Simulation summary

Within r²SCAN shifted to the HSE06 gap, KAg3F4 [Pm-3n] is found to have a coefficient of direct absorption for 589 nm light of 0.013 per μm and a limiting efficiency of a 0.5-micrometre-thick solar cell based on the direct absorption spectrum of 9.3 %.